DFT results

MgSiAsP (I212121) was studied in DFT (r2SCAN), where its net moment per formula unit equals 0.00 μB.
C5H14N2O7Se2V (P21) was studied in r2SCAN+rVV10, where its net moment per formula unit equals 1.00 μB.
Fe4Co3Mn (I4/mmm) was studied in BEEF-vdW (remark: another spin order may be lower), where its net moment per formula unit equals 17.54 μB.
GaAl4As5 (Cc) was studied in r2SCAN+rVV10, where its net moment per formula unit equals 0.00 μB.